First-principles data

DFT (r2SCAN) predicts that YPtGeSi (space group Cmcm, #63) has an Y 4d partial density of states at the Fermi level per eV per Y atom of 0.39, a Pt 5d partial density of states at the Fermi level per eV per Pt atom of 0.14, a Ge 4s partial density of states at the Fermi level per eV per Ge atom of 0.029, a Ge 4p partial density of states at the Fermi level per eV per Ge atom of 0.20 and a Si 3p partial density of states at the Fermi level per eV per Si atom of 0.15.
DFT (r2SCAN) gives Ca2CoO4 (space group Pnma) a crystal density of 3.47 g/cm³ and a cohesive energy (E_coh) of 5.20 eV per atom.